omega-molybdenum by EAM (force field) (remark: doubtful: it relaxed to a cell whose proportions differ from the given one's by over 8%) -> conventional cell volume 50.81 Å³, number of atoms in the cell 3
MoSi2-type Au2Al by PBEsol -> conventional cell volume 96.80 Å³, number of atoms in the cell 6